DFT results

Compound, Symmetry, Functional, Orbital moment of the most magnetic atom in r2SCAN [μB]
tetragonal NiRh, No. 123, r²SCAN with spin-orbit coupling in second variation, 0.064